Simulation summary

With r²SCAN, we obtain for Ba₂BiIrO₆ (Fm-3m, No. 225) (remark: In frozen waves, with the same functional and other k-points, the mode nearest to the one at 146i cm⁻¹ lies at 93i, so that frequency is doubtful; In frozen waves, with the same functional and other k-points, the mode nearest to the one at 311 cm⁻¹ lies at 283, so that frequency is doubtful) a bulk modulus (K) of 142 GPa.